r²SCAN, quasi-harmonic to first order, at constant pressure, with the electrons' part, if any predicts that langbeinite (K2Mg2(SO4)3) has a constant-pressure heat capacity Cp at 300 K computed with the r2SCAN functional of 321 J/(mol K).
r²SCAN+rVV10, quasi-harmonic to first order, at constant pressure, with the electrons' part, if any gives Li2EuBe2Ge2 (R-3m) a constant-pressure heat capacity Cp at 300 K computed with the r2SCAN functional of 152.6 J/(mol K).
r²SCAN, quasi-harmonic to first order, at constant pressure predicts that LuScPtZn (P4/nmm) has a constant-pressure heat capacity Cp at 300 K computed with the r2SCAN functional of 100.0 J/(mol K).
r²SCAN, quasi-harmonic to first order, at constant pressure, with the electrons' part, if any predicts that cubic Laves phase HoAl2 has a constant-pressure heat capacity Cp at 300 K computed with the r2SCAN functional of 70.5 J/(mol K).
r²SCAN, quasi-harmonic to first order, at constant pressure, with the electrons' part, if any gives K4OBr2 (C2/m) a constant-pressure heat capacity Cp at 300 K computed with the r2SCAN functional of 179.9 J/(mol K).
r²SCAN, quasi-harmonic to first order, at constant pressure, with the electrons' part, if any predicts that Na24BeTe7F12 (P-43m) has a constant-pressure heat capacity Cp at 300 K computed with the r2SCAN functional of 1065 J/(mol K).
r²SCAN, quasi-harmonic to first order, at constant pressure, with the electrons' part, if any predicts that YZn4Al4P8 (P-3m1) has a constant-pressure heat capacity Cp at 300 K computed with the r2SCAN functional of 372 J/(mol K).
r²SCAN, quasi-harmonic to first order, at constant pressure, with the electrons' part, if any predicts that LuCrB4 (Pbam) has a constant-pressure heat capacity Cp at 300 K computed with the r2SCAN functional of 95.4 J/(mol K).
r²SCAN+rVV10, quasi-harmonic to first order, at constant pressure predicts that orthorhombic PdS2 (Pbca) has a constant-pressure heat capacity Cp at 300 K computed with the r2SCAN functional of 65.7 J/(mol K). Measurements on it find a heat capacity of 65.9 J/(mol K) (298.15 K).
r²SCAN, quasi-harmonic to first order, at constant pressure, with the electrons' part, if any predicts that TmZn3 (Pnma) has a constant-pressure heat capacity Cp at 300 K computed with the r2SCAN functional of 99.6 J/(mol K).
r²SCAN, quasi-harmonic to first order, at constant pressure, with the electrons' part, if any gives CaAgSb (Pnma) a constant-pressure heat capacity Cp at 300 K computed with the r2SCAN functional of 75.3 J/(mol K).
r²SCAN, quasi-harmonic to first order, at constant pressure, with the electrons' part, if any gives Te4O11F2 (C2) a constant-pressure heat capacity Cp at 300 K computed with the r2SCAN functional of 308 J/(mol K).
r²SCAN, quasi-harmonic to first order, at constant pressure gives Na2AuBi (Cmcm) a constant-pressure heat capacity Cp at 300 K computed with the r2SCAN functional of 102.4 J/(mol K).
r²SCAN, quasi-harmonic to first order, at constant pressure, with the electrons' part, if any gives BaCo2Ge2O7 (Cmcm) a constant-pressure heat capacity Cp at 300 K computed with the r2SCAN functional of 230 J/(mol K).
r²SCAN, quasi-harmonic to first order, at constant pressure, with the electrons' part, if any gives Y2ScB4N (P63/mmc) a constant-pressure heat capacity Cp at 300 K computed with the r2SCAN functional of 148.8 J/(mol K).
r²SCAN, quasi-harmonic to first order, at constant pressure, with the electrons' part, if any gives LiPd2Ga3 (P-3m1) a constant-pressure heat capacity Cp at 300 K computed with the r2SCAN functional of 147.6 J/(mol K).